First-principles data

| Crystal | Symmetry | Theory | Result |
|---|---|---|---|
| Au3 Ba3 Cu1 | Imm2 | r2SCAN | electric field gradient (EFG) Vzz at copper nuclei 5.48 ×10²¹ V/m²; (Vxx − Vyy)/Vzz at the Cu site 0.05; absolute value of the nuclear quadrupole coupling constant of copper 29.1 MHz; highest zero-field quadrupole resonance frequency of the Cu nuclei 14.6 MHz |
| C1 Hf1 Se1 Zr1 | P6_3mc | r2SCAN | electric field gradient (EFG) Vzz at hafnium nuclei 5.60 ×10²¹ V/m²; (Vxx − Vyy)/Vzz at the Hf site 0.00; absolute value of the nuclear quadrupole coupling constant of hafnium 456 MHz; highest zero-field quadrupole resonance frequency of the Hf nuclei 97.8 MHz; electric field gradient (EFG) Vzz at zirconium nuclei 1.69 ×10²¹ V/m²; (Vxx − Vyy)/Vzz at the Zr site 0.00 |